Simulation summary

Na2In2GeS6 (Cc) | r²SCAN+rVV10 | EFG V_zz (Ge): 1.61 ×10²¹ V/m² | electric field gradient asymmetry η at the germanium nucleus: 0.64 | absolute value of eQV_zz/h at the germanium nucleus: 7.62 MHz | highest NQR transition frequency for Ge: 1.23 MHz
Rh7Te (Fm-3m) | DFT (r2SCAN) | Fermi-level density of states g(E_F) in the presence of SOC: 0.96 per eV per atom
Li3Ce3PaSe8 (R-3m) | r²SCAN+rVV10 | calculated bandgap energy: 0.4 eV
LaY2Ru2 (P4/mbm) | DFT (r2SCAN) | mass density: 7.50 g/cm³
Bi2MgO4 (C2/m) | DFT (r2SCAN) | incompressibility: 59 GPa
CaCo2B2N (I4/mmm) | DFT (r2SCAN) | V/N: 10 Å³/atom
Y4Co3Zn (Pmm2) | DFT (r2SCAN) (remark: metallic, and in good metals electrons carry most of the heat) | Pugh ratio (K/G): 2.37 | v_l: 4.14 km/s | shear wave velocity: 2.15 km/s | v_m: 2.41 km/s | Θ_D: 257 K | lower limit of lattice thermal conductivity: 0.60 W/mK
C6N4(210) surface (P21/c) | r²SCAN+D4 | surface energy σ: 0.2 J/m^2
Cu3NiAl6 (Amm2) | MACE-MPA-0 (machine-learned potential) | formation energy: -0.2 eV per atom
Ni9Si4B2 (I-42m) | DFT (r2SCAN) | 3d orbital population per Ni atom (occupied states): 8.9 | E_F-referenced center of mass of the occupied Ni 3d partial DOS: -2.72 eV | 3p orbital population per Si atom (occupied states): 3.0 | E_F-referenced center of mass of the occupied Si 3p partial DOS: -4.96 eV | 2p orbital population per B atom (occupied states): 2.7 | E_F-referenced center of mass of the occupied B 2p partial DOS: -5.61 eV
Mn2GeC(0001) surface (P63/mmc), terminated by half a layer of Ge over Mn | DFT (r2SCAN) | mean of the two principal surface stresses (tension positive): 1.5 N/m
Ti4Cu2In5 (P2/m) | DFT (r2SCAN) | magnetization M: 0.0 μB per atom
AlTiN2 (P4/mmm) | DFT (r2SCAN) | mean α_L (100 K): 2.2 ×10⁻⁶ K⁻¹ | mean α_L (200 K): 5.9 ×10⁻⁶ K⁻¹ | mean α_L (300 K): 8.0 ×10⁻⁶ K⁻¹ | mean α_L (400 K): 9.1 ×10⁻⁶ K⁻¹ | mean α_L (500 K): 9.7 ×10⁻⁶ K⁻¹ | mean α_L (700 K): 10.3 ×10⁻⁶ K⁻¹
Sc7Cl12 (R-3), In substituting for Sc (6-fold site), 1 in 14 | DFT (PBEsol) | ΔE_sub: 2.4 eV
Mg2Pd5Si3 (Cmc21) | DFT (r2SCAN) | orbital-resolved DOS at E_F for Pd 4d (eV⁻¹ per Pd atom): 0.20 | orbital-resolved DOS at E_F for Si 3p (eV⁻¹ per Si atom): 0.44
double perovskite Ca3TeO6, chlorine at the oxygen position, crystallographic site 4e, x/a = 0.26, y/b = 0.73, z/c = 0.43 | hybrid DFT (HSE06) | (+1/0) thermodynamic transition level above the valence band edge: 3.92 eV | (+1/0) thermodynamic transition level below the conduction band edge: 1.53 eV | (0/−1) thermodynamic transition level above the valence band edge: 3.98 eV | (0/−1) thermodynamic transition level below the conduction band edge: 1.47 eV
BaCaPtSi3 (Fmmm) | DFT (r2SCAN) | ε″ (interband, 0.5 eV): 39 | ε″ (interband, 0.75 eV): 32 | ε″ (interband, 1 eV): 17 | ε″ (interband, 1.25 eV): 12 | ε″ (interband, 1.5 eV): 12 | ε″ (interband, 2 eV): 9.0
Ba6Au2O (P21/c) | DFT (r2SCAN) | EFG V_zz (O): 1.17 ×10²¹ V/m² | electric field gradient asymmetry η at the oxygen nucleus: 0.64 | absolute value of eQV_zz/h at the oxygen nucleus: 0.727 MHz | highest NQR transition frequency for O: 0.204 MHz
monoclinic HfO2, magnesium–lithium defect pair (Mg(Hf)–Li(i)) | hybrid DFT (HSE06) (remark: the host may rearrange around Mg_Hf–Li_i(+1); shallow levels aren't counted) | most positive stable net charge: 1 e
Pd4Te (P-421c) | DFT (PBEsol) | incompressibility: 157 GPa
CoSi2/Si (110) metal-semiconductor junction, with segregated As | r²SCAN with HSE06 band edges (remark: this method failed a lab check: a barrier's change on adding atoms) | electron injection barrier: 0.301 eV | hole injection barrier: 0.817 eV
TlInSnBr4 (Cmcm) | r²SCAN+rVV10 | EFG V_zz (Tl): -14.8 ×10²¹ V/m² | electric field gradient asymmetry η at the thallium nucleus: 0.00 | EFG V_zz (In): -12.4 ×10²¹ V/m² | electric field gradient asymmetry η at the indium nucleus: 0.01 | absolute value of eQV_zz/h at the indium nucleus: 231 MHz | highest NQR transition frequency for In: 38.4 MHz
RbKMgH4 (Cmcm) | r²SCAN shifted to the HSE06 gap | refractive index n along [100] at λ = 589 nm: 1.76 | index of refraction along b at a wavelength of 589 nm: 1.75 | refractive index for 589 nm light polarised parallel to the c-axis: 1.76
InSbO4 (P21/c), F on O's site, site 4e at 0.17 0.17 0.37 | hybrid DFT (HSE06) | (+1/0) thermodynamic transition level above the valence band edge: 2.71 eV | (+1/0) thermodynamic transition level below the conduction band edge: 0.02 eV